monoclinic Er$_3$CoSi$_3$ in C2/m, #12; r2SCAN meta-GGA; C46 4.1 GPa
CrNi2Ga2 in P4/nmm; r2SCAN meta-GGA; net spin moment 0.02 μB per atom